{"compound": "zinc blende GeSi", "space_group": "F-43m, cubic", "method": "GFN1-xTB (tight binding)", "volume of the unit cell [Å³]": 185.1, "number of formula units Z": 4, "volume per atom [Å³]": 23.14}
{"compound": "orthorhombic AuGa2SnSr", "space_group": "Imm2, orthorhombic", "method": "GGA-PBEsol", "cell volume [Å³]": 226.8, "number of atoms in the cell": 10}
{"compound": "triclinic C18H16Cl2N4O2Se2", "space_group": "P-1, triclinic", "method": "r²SCAN+rVV10", "cell volume V (44 atoms) [Å³]": 475.8, "volume per atom [Å³]": 10.81}
{"compound": "hexagonal BBaFO3Zn", "space_group": "P-6, hexagonal", "method": "r²SCAN+rVV10", "cell volume V (Z = 1) [Å³]": 94.01}